Computed values

La2Rh3IrGe4 (space group P-4m2) by r²SCAN -> unit cell volume (Z = 1) 187.0 Å³, volume per atom 18.70 Å³
NiCo3S4 (space group P1) by r²SCAN+rVV10 -> cell volume (Z = 3) 327.8 Å³
Ta2O5 (space group Cmmm) by PET-OMat-S (machine-learned potential) -> cell volume V (Z = 2) 197.9 Å³
Na4Y2ScInSe8 (space group C2/m) by HSE -> unit cell volume (Z = 2) 788.7 Å³
GeSi2C2Sn (space group Imm2) by GGA-PBEsol -> cell volume V 176.6 Å³, number of formula units Z 2
KOsOCl4 (space group P-1) by rev-vdW-DF2 (remark: doubtful: it relaxed to a cell whose proportions differ from the given one's by over 8%) -> unit cell volume (Z = 1) 154.4 Å³
w-AlN by GGA-PBEsol -> unit cell volume 41.85 Å³, number of formula units Z 2
AlPoBr (space group P21/c) by r²SCAN+rVV10 -> volume of the conventional unit cell 404.3 Å³, number of formula units Z 4
ZnBeGeSiN4 (space group Pmc21) by HSEsol -> unit cell volume 152.8 Å³, number of formula units Z 2
Sb2S2Te (space group I4/mmm) by PET-OMat-S (machine-learned potential) -> volume of the unit cell (10 atoms) 259.0 Å³, volume per atom 25.90 Å³
YBCl (space group Cmcm) by r²SCAN+rVV10 -> cell volume (12 atoms) 236.4 Å³
Be2Sn2PAs3 (space group C2) by r²SCAN -> cell volume V 346.4 Å³, number of formula units Z 2, volume per atom 21.65 Å³
BeAg2TiSe4 (space group I-42m) by SevenNet-l3i5 (machine-learned potential) -> conventional cell volume (16 atoms) 386.8 Å³
K2CdGeSe4 (space group I-42m) by HSE -> volume of the conventional unit cell (Z = 2) 454.0 Å³, volume per atom 28.37 Å³
NdZnSbO (space group P4/nmm) by HSE06+D3 -> unit cell volume (Z = 2) 157.9 Å³
LaRu2Si2N (space group I4/mmm) by r²SCAN+SOC -> unit-cell volume (12 atoms) 192.3 Å³, volume per atom 16.03 Å³